vdW-DF3-opt2 predicts that the (001) surface plane of Nb2Te in P4/nmm has a work function of 4.1 eV.

DFT-r2SCAN predicts that the (10-11) surface plane of Ca3O6Ta in R-3 (CaO2-terminated, with Ta beneath) has a work function of 5.0 eV.

DFT-r2SCAN gives the (133) surface plane of OsPr3Si in Fmmm a work function of 2.9 eV.

DFT-r2SCAN gives the (510) surface plane of Ni7Pd3 in C2/m a work function of 4.7 eV.

DFT-PBEsol predicts that the (001) surface plane of BaLaO3RuScSi in P4/nmm has a work function of 1.2 eV.

r²SCAN+rVV10 gives the (10-10) surface plane of Sb3Y3Zr2 in P6_3/mcm a work function of 4.1 eV.

DFT-r2SCAN predicts that the (110) surface plane of Eu5Pb3 in I4/mcm (terminated by 2 Eu, with Pb beneath) has a work function of 2.9 eV.

DFT-r2SCAN predicts that the (110) surface plane of C15 Al2U (Al-terminated, with UAl beneath) has a work function of 4.2 eV.